## rhombohedral Al2PSb in R3m, rhombohedral, at 2 GPa
PET-MAD-S 1.6 (machine-learned potential) results
mean lattice thermal conductivity at 300 K: 21.66 W/(m K)
lattice thermal conductivity across the c axis at 300 K: 26.82 W/(m K)
mean lattice thermal conductivity at 300 K with a single isotope of each element: 21.84 W/(m K)

## orthorhombic digallium trisulfide in Imm2, orthorhombic
PET-MAD-S 1.6 (machine-learned potential) results
mean lattice thermal conductivity at 300 K: 12.97 W/(m K)
mean lattice thermal conductivity at 300 K with a single isotope of each element: 13.23 W/(m K)

## trigonal SnSi3 in P3m1, trigonal
PET-MAD-S 1.6 (machine-learned potential) results
mean lattice thermal conductivity at 300 K: 49.15 W/(m K)
lattice thermal conductivity across the c axis at 300 K: 57.35 W/(m K)
lattice thermal conductivity along the c axis at 300 K: 32.74 W/(m K)
mean lattice thermal conductivity at 300 K with a single isotope of each element: 56.05 W/(m K)

## tetragonal Zn4SSe3 in P-4m2, tetragonal
PET-MAD-S 1.6 (machine-learned potential) results
mean lattice thermal conductivity at 300 K: 16.52 W/(m K)
lattice thermal conductivity across the c axis at 300 K: 17.30 W/(m K)
lattice thermal conductivity along the c axis at 300 K: 14.97 W/(m K)
mean lattice thermal conductivity at 300 K with a single isotope of each element: 17.31 W/(m K)